r2SCAN predicts that Ho(OH)2Cl (space group P21/m) has a Frohlich mass (hole) of 1.7 m_e and a Fröhlich effective mass for electrons of 0.99 m_e.